tetragonal HfFeNiSi2 (#119), -0.8% uniaxial strain along [001]
functional: DFT (r2SCAN)
computed E_gap: 0.00 eV

orthorhombic tungstic oxide (WO3) (#57)
functional: hybrid DFT (HSE06)
computed E_gap: 2.58 eV
measured: WO3 (P21/c): band gap = 2.7 eV (indirect)

rhombohedral VMoC2 (#160), on the lattice of TiMoC2
functional: HSE12s
computed E_gap: 0.00 eV

tetragonal RbInSn (#129)
functional: DFT (r2SCAN)
computed E_gap: 0.00 eV

tetragonal Ce3PuO4Cl4 (#99)
functional: r2SCAN+U
computed E_gap: 0.42 eV

TiCoNiCu (Pmmm)
functional: HSEsol
computed E_gap: 0.00 eV

monoclinic Na2LaPrS4 (#10)
functional: r2SCAN+rVV10
remark: 4f levels left out
computed E_gap: 2.61 eV

monoclinic CuIn2Se2S2 (#5)
functional: hybrid DFT (HSE06)
computed E_gap: 0.00 eV